Simulation summary

At the r2SCAN level, CaCu3Ga4 (P4/mmm) shows a bulk modulus B_0 of 83 GPa. According to r2SCAN, CaNi₂O₄ (Pnma) has a bulk modulus B_0 of 193 GPa. At the r2SCAN level, Ca₁₃Pb₂Ti₁₅Tc₂O₄₈ (P1) shows a bulk modulus B_0 of 163 GPa. According to MACE-MPA-0 (machine-learned potential), MgAl₃O (Pm3̄m) (remark: doubtful: the cell is unstable against strain in DFT) has a bulk modulus B_0 of 241 GPa. At the PET-MAD-S 1.6 (machine-learned potential) level, InGe2Te3 (P-3m1) shows a bulk modulus B_0 of 44 GPa. At the r²SCAN+rVV10 level, Fe₂(CH₄N₂S)₂(NO)₄(S₂O₃) (P1̄) shows a bulk modulus B_0 of 17 GPa. At the r2SCAN level, Ti₅CuNi₂ (I4/mmm) shows a bulk modulus B_0 of 144 GPa. According to r2SCAN, TaNb₁₂Al₃ (Pmmm) has a bulk modulus B_0 of 170 GPa. At the r²SCAN+rVV10 level, Ag₂HgSnSe₂S₂ (Fmm2) shows a bulk modulus B_0 of 52 GPa. At the r2SCAN level, MgIr₅Al₄ (P4/mmm) shows a bulk modulus B_0 of 225 GPa. At the MACE-MPA-0 (machine-learned potential) level, TaNbPd6 (P21/m) (2 + 2 superlattice) shows a bulk modulus B_0 of 191 GPa. At the r2SCAN level, Sr₂Pd₂Sn₃ (C2/m) shows a bulk modulus B_0 of 56 GPa.